| compound | symmetry | functional | remark | result |
|---|---|---|---|---|
| Sm4Co4Si5As2 | I4/mmm, No. 139 | PBE | - | cell volume V (60 atoms) 1004 Å³; volume per atom 16.74 Å³ |
| HfVAs | I4/mmm, No. 139 | r2SCAN | - | unit cell volume (12 atoms) 194.6 Å³ |
| SnCSi | Cm, No. 8 | PET-OMAD-S (machine-learned potential) | - | volume of the conventional unit cell (Z = 4) 199.0 Å³ |
| MgTi4N5 | R-3m, No. 166 | r2SCAN | - | cell volume (hexagonal axes) 287.4 Å³; number of formula units Z 3 |
| Mn4SnAs3 | Pmmn, No. 59 | r2SCAN | - | unit cell volume 290.1 Å³; number of formula units Z 2 |
| Li2SnVBr6 | R3, No. 146 | r²SCAN+U+rVV10 | - | cell volume (hexagonal axes) 777.0 Å³; number of formula units Z 3 |
| MgSnTe2 | P4/mmm, No. 123 | revPBE | - | volume of the conventional unit cell (Z = 1) 122.1 Å³ |
| AlGeTe | P3m1 | r²SCAN+rVV10 | - | unit cell volume (6 atoms) 168.3 Å³; volume per atom 28.05 Å³ |
| Au8S | F-43m, No. 216 | PET-OMAD-S (machine-learned potential) | - | volume of the unit cell 681.6 Å³; number of atoms in the cell 36; volume per atom 18.93 Å³ |
| Ti4CP | I-4m2, No. 119 | SevenNet-l3i5 (machine-learned potential) | - | unit-cell volume 181.1 Å³; number of atoms in the cell 12; volume per atom 15.09 Å³ |
| tetragonal rutile VO2 | - | PET-OMat-S (machine-learned potential) | doubtful: it relaxed to a cell whose proportions differ from the given one's by over 8% | volume of the unit cell 61.83 Å³; number of atoms in the cell 6 |
| Ge3S2Se | I4/mmm, No. 139 | PET-OMat-S (machine-learned potential) | - | conventional cell volume 252.6 Å³; number of atoms in the cell 12 |
| AlBN2 | P-3m1, No. 164 | PBE+D4 | - | volume of the conventional unit cell (8 atoms) 96.07 Å³ |
| CuGaAs2Se2 | Cm, No. 8 | r2SCAN | - | conventional cell volume (Z = 2) 285.6 Å³ |
| Cs4AuBi3 | P2_1, No. 4 | r²SCAN+rVV10 | - | volume of the conventional unit cell (16 atoms) 757.9 Å³ |
| Pt2B | P6_3/mmc, No. 194 | r2SCAN | - | cell volume (Z = 2) 76.68 Å³ |
| Zr9V3ReSi | P6_3/mmc, No. 194 | PBE | - | unit cell volume (28 atoms) 560.6 Å³; volume per atom 20.02 Å³ |
| Ag7ZnGa7RhTe4S12 | P1, No. 1 | r2SCAN | - | unit-cell volume 731.5 Å³; number of formula units Z 1 |
| CsRb2TiCl6 | Pmmn | r²SCAN+U+rVV10 | - | volume of the conventional unit cell 709.6 Å³; number of formula units Z 2; volume per atom 35.48 Å³ |
| Ag5PO4 | I-42m, No. 121 | r²SCAN+rVV10 | - | volume of the unit cell (Z = 2) 280.0 Å³ |
| Ge5SiN8 | F-43m, No. 216 | PET-OMAD-S (machine-learned potential) | - | unit-cell volume 540.5 Å³; number of formula units Z 4 |
| Na2LiRhH6 | Fm-3m, No. 225 | MACE-MPA-0 (machine-learned potential) | - | unit cell volume 386.9 Å³; number of formula units Z 4 |
| Mg2SnSiN4 | Pm, No. 6 | PBE | - | unit cell volume 101.0 Å³; number of atoms in the cell 8 |
| NbW2MoC4 | Cmm2, No. 35 | PBEsol | - | unit-cell volume 168.0 Å³; number of atoms in the cell 16; volume per atom 10.50 Å³ |
| Ca4GeBr4 | P-43m, No. 215 | PBE+D3(BJ) | - | cell volume (Z = 1) 314.2 Å³ |
| ZrGe3Si2N8 | C2, No. 5 | PET-MAD-S 1.6 (machine-learned potential) | - | volume of the conventional unit cell (Z = 2) 313.2 Å³; volume per atom 11.18 Å³ |
| InAlN2 | Pmc2_1, No. 26 | r2SCAN | - | unit cell volume 102.2 Å³; number of atoms in the cell 8 |
| Hf3CN2 | P-3m1, No. 164 | r2SCAN | - | unit-cell volume 71.40 Å³; number of atoms in the cell 6 |
| Li2YBi2 | P-3m1, No. 164 | r²SCAN+rVV10 | - | unit cell volume 133.6 Å³; number of atoms in the cell 5 |
| hexagonal Fe2P | - | r2SCAN | - | unit cell volume 98.55 Å³; number of formula units Z 3 |
| IrSi2 | Pnnm, No. 58 | PBEsol | - | cell volume V 92.18 Å³; number of atoms in the cell 6; volume per atom 15.36 Å³ |
| TlInGeTe4 | I-4 | r²SCAN+rVV10 | - | volume of the conventional unit cell (Z = 2) 491.8 Å³; volume per atom 35.13 Å³ |